DFT results

LuTeCl (space group Pmmn, No. 59)
functional: HSE06+D3
volume of the conventional unit cell: 180.7 Å³
number of formula units Z: 2

PtV (space group P4/mmm)
functional: PET-OMat-S (machine-learned potential)
volume of the conventional unit cell: 28.52 Å³
number of atoms in the cell: 2

Ag2SeCl6 (space group R-3)
functional: rev-vdW-DF2
volume of the conventional unit cell (hexagonal axes, 27 atoms): 637.7 Å³

CaAg3Al2 (space group Cmmm)
functional: DFT (LDA)
volume of the conventional unit cell: 221.1 Å³
number of formula units Z: 2

LaB2C4 (space group Cmmm)
functional: DFT-PBE
volume of the conventional unit cell (14 atoms): 162.0 Å³
volume per atom: 11.57 Å³

bcc Co
functional: DFT-r2SCAN
volume of the conventional unit cell: 21.95 Å³
number of atoms in the cell: 2
volume per atom: 10.98 Å³

Zr2V3Mn (space group R-3m, No. 166)
functional: HISS
volume of the conventional unit cell (hexagonal axes): 280.5 Å³
number of formula units Z: 3

Ga4AlP4Sb (space group Imm2, No. 44)
functional: MACE-MPA-0 (machine-learned potential)
volume of the conventional unit cell: 448.6 Å³
number of atoms in the cell: 20

La2YIn3S6 (space group C2/m)
functional: DFT-r2SCAN
volume of the conventional unit cell: 669.8 Å³
number of atoms in the cell: 24
volume per atom: 27.91 Å³

Pb4GeSe4Te (space group R3m)
functional: DFT-PBEsol
volume of the conventional unit cell (hexagonal axes): 837.2 Å³
number of formula units Z: 3
volume per atom: 27.91 Å³

InB2N3 (space group P63/mcm)
functional: rev-vdW-DF2
volume of the conventional unit cell: 146.2 Å³
number of atoms in the cell: 12

wurtzite GaP (space group P63mc)
functional: DFT-PBEsol
volume of the conventional unit cell (4 atoms): 80.25 Å³

Rb2ThBr2I4 (space group C2/m, No. 12)
functional: DFT-PBEsol
volume of the conventional unit cell (Z = 2): 766.6 Å³

La3LuN4 (space group Pm-3m, No. 221)
functional: PET-OMat-S+D3(BJ) (machine-learned potential)
volume of the conventional unit cell: 136.7 Å³
number of atoms in the cell: 8

MgRhAl (space group P-62m, No. 189)
functional: PET-MAD-S 1.6 (machine-learned potential)
volume of the conventional unit cell (9 atoms): 145.1 Å³

VCr5 (space group Cmmm, No. 65)
functional: DFT-r2SCAN
volume of the conventional unit cell: 139.0 Å³
number of formula units Z: 2
volume per atom: 11.58 Å³

Sc5HfN5 (space group C2/m, No. 12)
functional: r²SCAN+rVV10
volume of the conventional unit cell (Z = 2): 273.7 Å³

CaHF (space group P42/mmc, No. 131)
functional: r²SCAN+rVV10
volume of the conventional unit cell: 78.84 Å³
number of atoms in the cell: 6

ZnCd3S4 (space group I-42m)
functional: r²SCAN-L
volume of the conventional unit cell: 383.5 Å³
number of formula units Z: 2

ordered Ga0.8Al0.2N (space group R3m, No. 160)
functional: DFT-r2SCAN
volume of the conventional unit cell (hexagonal axes): 335.5 Å³
number of atoms in the cell: 30

zircon-type GdVO4
functional: DFT-PBE
volume of the conventional unit cell (Z = 4): 338.0 Å³
volume per atom: 14.08 Å³

V2W3Al (space group C2/m, No. 12)
functional: DFT-r2SCAN
volume of the conventional unit cell (Z = 4): 357.4 Å³

Pt2CuB (space group P-3m1, No. 164)
functional: SevenNet-0 (machine-learned potential)
remark: doubtful: it relaxed to a cell whose proportions differ from the given one's by over 8%
volume of the conventional unit cell (4 atoms): 53.45 Å³

GaFeO3 (space group R32, No. 155)
functional: DFT-PBE
remark: not the ground state
volume of the conventional unit cell (hexagonal axes, Z = 6): 310.8 Å³
volume per atom: 10.36 Å³

Li8VO6 (space group R-3, No. 148)
functional: MACE-MPA-0 (machine-learned potential)
volume of the conventional unit cell (hexagonal axes, Z = 3): 385.9 Å³
volume per atom: 8.576 Å³

PuGa2 (space group P6/mmm, No. 191)
functional: DFT-r2SCAN
volume of the conventional unit cell (3 atoms): 60.27 Å³

Sr2Pt4Zn3In (space group P-4m2, No. 115)
functional: DFT-r2SCAN
volume of the conventional unit cell: 202.3 Å³
number of formula units Z: 1

CsLaF4 (space group P4/mmm, No. 123)
functional: r²SCAN+rVV10
volume of the conventional unit cell (6 atoms): 116.3 Å³

LiNbO2 (space group P63/mmc, No. 194)
functional: DFT-PBEsol
volume of the conventional unit cell: 75.22 Å³
number of formula units Z: 2

ZrSi2N4 (space group Cc, No. 9)
functional: GFN1-xTB (tight binding)
volume of the conventional unit cell: 328.7 Å³
number of formula units Z: 4

Ge2N2O (space group Cmc21, No. 36)
functional: DFT-PBEsol
volume of the conventional unit cell: 277.0 Å³
number of formula units Z: 4

YLiO2 (space group P63/mmc, No. 194)
functional: AM05
volume of the conventional unit cell (8 atoms): 120.6 Å³